{"formula": "Ag2SiO3 (silver metasilicate)", "sg": "Cmc21, #36", "xc": "a learned potential, harmonic, at constant volume, without any electrons' part, on a structure that the potential relaxed and DFT didn't", "lattice specific heat C_v at 298 K (harmonic phonons, ML potential) [J/(mol K)]": 112.8, "observed": "Ag2SiO3 (amorphous): heat capacity = 30.36 cal/(mol K) (298 K)"}
{"formula": "Y8SnAs3Te4", "sg": "R-3m, #166", "xc": "r2SCAN+rVV10", "formation energy relative to the convex hull [meV atom⁻¹]": 18, "cohesion energy [eV atom⁻¹]": 5.24, "DOS at the Fermi level [per eV per atom]": 0.36, "bare electronic specific heat coefficient γ [mJ/(mol K²)]": 13.6, "calculated density [g/cm3]": 5.92, "formation enthalpy with spin-orbit coupling [eV atom⁻¹]": -1.644}
{"formula": "HgC4N3H5Cl2", "sg": "P21/m, #11", "xc": "r2SCAN+rVV10", "constant-volume heat capacity (Cv, 50 K) [J/(mol K)]": 60, "constant-volume heat capacity (Cv, 100 K) [J/(mol K)]": 102, "constant-volume heat capacity (Cv, 200 K) [J/(mol K)]": 146, "constant-volume heat capacity (Cv, 298 K) [J/(mol K)]": 180, "constant-volume heat capacity (Cv, 600 K) [J/(mol K)]": 256, "constant-volume heat capacity (Cv, 1000 K) [J/(mol K)]": 306}
{"formula": "CaAg3Sb2", "sg": "Immm, #71", "xc": "DFT (r2SCAN)", "formation energy relative to the convex hull [meV atom⁻¹]": 86, "cohesion energy [eV atom⁻¹]": 2.95, "DOS at the Fermi level [per eV per atom]": 0.14, "bare electronic specific heat coefficient γ [mJ/(mol K²)]": 2.04, "calculated density [g/cm3]": 7.14, "formation enthalpy with spin-orbit coupling [eV atom⁻¹]": -0.316}
{"formula": "ScCu7O12", "sg": "Im-3", "xc": "PBEsol+DMFT", "electronic specific-heat coefficient γ [mJ/(mol K²)]": 26.06}
{"formula": "SrLa2Pd9", "sg": "R-3m, #166", "case": "at 4 GPa", "xc": "PBEsol+DMFT", "electronic specific-heat coefficient γ [mJ/(mol K²)]": 10.85}
{"formula": "CuSn (Sn → Pb substitution at 5 of 10 Sn sites)", "xc": "DFT (r2SCAN)", "remark": "it fails the test of stability", "relative formation volume [%]": -3.62, "formation energy relative to the pure elements [eV/atom]": 0.0503, "energy relative to competing phases [eV/atom]": 0.077}
{"formula": "Gd2Ru2O7 (gadolinium ruthenate)", "sg": "Fd-3m, #227", "xc": "DFT (r2SCAN)", "entropy of lattice vibrations at 50 K [J/(mol K)]": 16, "entropy of lattice vibrations at 100 K [J/(mol K)]": 56, "entropy of lattice vibrations at 200 K [J/(mol K)]": 145, "entropy of lattice vibrations at 298 K [J/(mol K)]": 222, "entropy of lattice vibrations at 600 K [J/(mol K)]": 389, "entropy of lattice vibrations at 1000 K [J/(mol K)]": 524}
{"formula": "Y2CoAl4Ge2", "case": "slab cut parallel to the (001) plane, about 10 Å thick (on the ordered crystal's own axes), with Sc for the outermost Y", "xc": "PBEsol+DMFT", "electronic specific-heat coefficient γ [mJ/(mol K²)]": 17.442}
{"formula": "SrPd4Sb12", "sg": "Im-3, #204", "xc": "r2SCAN+rVV10", "formation energy relative to the convex hull [meV atom⁻¹]": 50, "cohesion energy [eV atom⁻¹]": 3.48, "DOS at the Fermi level [per eV per atom]": 0.60, "bare electronic specific heat coefficient γ [mJ/(mol K²)]": 24.1, "calculated density [g/cm3]": 7.56, "formation enthalpy with spin-orbit coupling [eV atom⁻¹]": -0.339}
{"formula": "Gd3TiO", "sg": "P-4m2, #115", "xc": "PBEsol+DMFT", "electronic specific-heat coefficient γ [mJ/(mol K²)]": 12.785}
{"formula": "Y4SiAs2Se", "sg": "I-4m2, #119", "xc": "DFT (r2SCAN)", "formation energy relative to the convex hull [meV atom⁻¹]": 29, "cohesion energy [eV atom⁻¹]": 5.34, "DOS at the Fermi level [per eV per atom]": 0.12, "bare electronic specific heat coefficient γ [mJ/(mol K²)]": 2.24, "calculated density [g/cm3]": 5.16}
{"formula": "PtS-type platinum(II) oxide (PtO)", "xc": "DFT (PBEsol)", "standard entropy at 298.15 K [J/(mol K)]": 43.90}
{"formula": "Ag4Au5Zn", "sg": "P4/mmm, #123", "xc": "DFT (r2SCAN)", "formation energy relative to the convex hull [meV atom⁻¹]": 1, "cohesion energy [eV atom⁻¹]": 3.12, "DOS at the Fermi level [per eV per atom]": 0.27, "bare electronic specific heat coefficient γ [mJ/(mol K²)]": 6.4, "calculated density [g/cm3]": 14.46, "formation enthalpy with spin-orbit coupling [eV atom⁻¹]": -0.111}
{"formula": "MgNiSn2", "sg": "Cmmm, #65", "xc": "DFT (r2SCAN)", "formation energy relative to the convex hull [meV atom⁻¹]": 87, "cohesion energy [eV atom⁻¹]": 3.34, "DOS at the Fermi level [per eV per atom]": 0.32, "bare electronic specific heat coefficient γ [mJ/(mol K²)]": 3.00, "calculated density [g/cm3]": 6.29, "formation enthalpy with spin-orbit coupling [eV atom⁻¹]": -0.118}
{"formula": "Sc6CoPt5", "sg": "Cmmm", "xc": "DFT (r2SCAN)", "formation energy relative to the convex hull [meV atom⁻¹]": 3, "cohesion energy [eV atom⁻¹]": 5.94, "DOS at the Fermi level [per eV per atom]": 0.43, "bare electronic specific heat coefficient γ [mJ/(mol K²)]": 12.2, "calculated density [g/cm3]": 10.35, "formation enthalpy with spin-orbit coupling [eV atom⁻¹]": -1.144}
{"formula": "Hf6Zn5Ga", "sg": "Immm, #71", "xc": "DFT (r2SCAN)", "formation energy relative to the convex hull [meV atom⁻¹]": 52, "cohesion energy [eV atom⁻¹]": 4.29, "DOS at the Fermi level [per eV per atom]": 0.41, "bare electronic specific heat coefficient γ [mJ/(mol K²)]": 11.5, "calculated density [g/cm3]": 11.46, "formation enthalpy with spin-orbit coupling [eV atom⁻¹]": -0.261}
{"formula": "BaAuSe3", "sg": "P21/m, #11", "xc": "r2SCAN+rVV10", "formation energy relative to the convex hull [meV atom⁻¹]": 112, "cohesion energy [eV atom⁻¹]": 3.74, "DOS at the Fermi level [per eV per atom]": 0.11, "bare electronic specific heat coefficient γ [mJ/(mol K²)]": 1.25, "calculated density [g/cm3]": 6.22, "formation enthalpy with spin-orbit coupling [eV atom⁻¹]": -0.906}
{"formula": "Mg6InGa", "sg": "P4/mmm", "xc": "DFT (r2SCAN)", "formation energy relative to the convex hull [meV atom⁻¹]": 21, "cohesion energy [eV atom⁻¹]": 2.03, "DOS at the Fermi level [per eV per atom]": 0.38, "bare electronic specific heat coefficient γ [mJ/(mol K²)]": 7.20, "calculated density [g/cm3]": 3.24}
{"formula": "rock-salt ZrC", "sg": "Fm-3m", "xc": "DFT (PBEsol)", "orientation-averaged linear thermal expansion coefficient α_L(300 K) [ppm/°C]": 5.462, "thermodynamic Grüneisen parameter γ_th at 300 K": 1.585, "isobaric heat capacity at 300 K [J/(mol K)]": 37.88, "standard entropy at 298.15 K [J/(mol K)]": 32.68, "observed": "linear thermal expansion coefficient = 6.74 10⁻⁶/K (face-centred cubic, ceramic), heat capacity = 37.8 J/(mol K) (B1), standard entropy = 33.3 J/(mol K) (cubic, 298 K)"}
{"formula": "Sr2Pd4PtSb3", "sg": "P-4m2", "xc": "DFT (r2SCAN)", "formation energy relative to the convex hull [meV atom⁻¹]": 68, "cohesion energy [eV atom⁻¹]": 4.08, "DOS at the Fermi level [per eV per atom]": 0.52, "bare electronic specific heat coefficient γ [mJ/(mol K²)]": 12.3, "calculated density [g/cm3]": 8.65, "formation enthalpy with spin-orbit coupling [eV atom⁻¹]": -0.738}
{"formula": "CoCu4In", "sg": "F-43m, #216", "xc": "PBEsol+DMFT", "electronic specific-heat coefficient γ [mJ/(mol K²)]": 43.716}
{"formula": "Na3U2NpN6", "sg": "C2/m, #12", "xc": "DFT (r2SCAN)", "cohesion energy [eV atom⁻¹]": 5.16, "DOS at the Fermi level [per eV per atom]": 0.39, "bare electronic specific heat coefficient γ [mJ/(mol K²)]": 11.0, "calculated density [g/cm3]": 8.00, "formation enthalpy with spin-orbit coupling [eV atom⁻¹]": -1.262}
{"formula": "Hf3Ir2Zn", "sg": "P4/mmm", "xc": "DFT (r2SCAN)", "formation energy relative to the convex hull [meV atom⁻¹]": 84, "cohesion energy [eV atom⁻¹]": 6.54, "DOS at the Fermi level [per eV per atom]": 0.56, "bare electronic specific heat coefficient γ [mJ/(mol K²)]": 7.98, "calculated density [g/cm3]": 15.58, "formation enthalpy with spin-orbit coupling [eV atom⁻¹]": -0.736}